ScMgIrPt (P4mm) by r²SCAN => interband imaginary permittivity ε″ at 0.5 eV 50, interband imaginary permittivity ε″ at 0.75 eV 105, interband imaginary permittivity ε″ at 1 eV 86, interband imaginary permittivity ε″ at 1.25 eV 51, interband imaginary permittivity ε″ at 1.5 eV 31, interband imaginary permittivity ε″ at 2 eV 16
MgZnNI (Pnma), at 300 K by r²SCAN => frequency ω at which the normalized cumulative κL of 100 nm grains reaches 50% 68 cm^-1, frequency ω at which the normalized cumulative κL of 100 nm grains reaches 90% 348 cm^-1
Mg2GeTe4 (I-42m), on the lattice of Mg2SiTe4 by PBEsol => single-crystal elastic constant C33 22.62 GPa, single-crystal elastic constant C44 13.97 GPa, isotropic Poisson ratio (VRH) 0.353, polycrystalline longitudinal elastic wave velocity vl 2.711 km/s, transverse wave speed cT in a polycrystalline solid 1.292 km/s, θD from the mean sound velocity 134.2 K
SrCaAu₂Sb₂ (strontium calcium gold antimonide) (No. 164) by r²SCAN+rVV10 => real part of the dielectric constant at a wavelength of 633 nm 16, imaginary relative permittivity (2nk) at 633 nm 21
δ-Sb₂Te, dilute-limit In incorporation by r²SCAN+rVV10 (remark: it replaces Sb; with a chemical potential of 0.0 eV for the replaced atom) => solution energy referenced to the solute's elemental chemical potential -0.63 eV
KMnSe₂ (potassium manganese selenide) (No. 119) by PET-OMat-S (machine-learned potential) => frequency of the lowest Γ-point optical mode (negative values denote imaginary frequencies) 58.47 cm^-1
C17H15N2O2 (Cc) by r²SCAN+rVV10 => occupation n_2p per C atom 2.8, VBM-referenced center of mass of the occupied C 2p partial DOS -5.90 eV, occupation n_1s per H atom 0.7, VBM-referenced center of mass of the occupied H 1s partial DOS -7.02 eV, occupation n_2p per O atom 4.3, VBM-referenced center of mass of the occupied O 2p partial DOS -4.79 eV
HgHf₂Zr₃Ta₂O₁₆ (No. 1), (-211) surface by r²SCAN => E_surf 1.12 J/m^2
Ca2MnGeO6 (P21/c), at 600 K by r²SCAN+U => frequency ω at which the normalized cumulative κL of 100 nm grains reaches 50% 99 cm^-1, frequency ω at which the normalized cumulative κL of 100 nm grains reaches 90% 310 cm^-1
CeAu₄Si₂ (cerium gold silicide) (No. 65) by r²SCAN => interband imaginary permittivity ε″ at 0.5 eV 50, interband imaginary permittivity ε″ at 0.75 eV 44, interband imaginary permittivity ε″ at 1 eV 35, interband imaginary permittivity ε″ at 1.25 eV 30, interband imaginary permittivity ε″ at 1.5 eV 20, interband imaginary permittivity ε″ at 2 eV 15
intermetallic ScMoFe₄ (No. 216) by r²SCAN => ΔHf 0.06 eV per atom
intermetallic TiFeAl₂ (No. 216), temperature: 300 K by r²SCAN => lattice thermal conductivity 14 W m-1 K-1, phonon thermal conductivity of the isotopically pure crystal 14 W m-1 K-1, lattice thermal conductivity κL for 100 nm grains 10 W m-1 K-1, phonon thermal diffusivity 5.3 mm²/s, volumetric heat capacity at constant volume 2.63 MJ/(m³ K), Cv-weighted anharmonic phonon linewidth as % of frequency 1.3